DFT results

Calculations on Hf₂GeN (P6₃/mmc, #194) with DFT (LDA) yield a theoretical electronic band gap of 0.00 eV. With r2SCAN+rVV10, we obtain for Li2BiSbTe4 (P2/m) a theoretical electronic band gap of 1.10 eV.